Crystal	Symmetry	Functional	Average volume per atom [Å³ per atom]
MgAg₂GeSe₄	Ama2	PET-MAD-S 1.6 (machine-learned potential)	25.9